Calculated properties

DD-RSH-CAM gives Ni in an interstitial position (Ni_i) in 4H-SiC (remark: further charges may be stable) a zero-phonon line for hole capture in charge state 0 of 1.71 eV, a relaxation energy for hole capture in charge state 0 of 0.44 eV, a mean phonon energy of the q → q + 1 hole-capture transition with q = 0 of 89 meV, a lower limit of the Huang-Rhys parameter for hole capture at q = 0 of 4.9, a classical activation energy for non-radiative capture of a hole by the defect with charge 0 of 0.92 eV and a free-to-bound emission peak (radiative hole capture, initial q = 0) of 1.27 eV.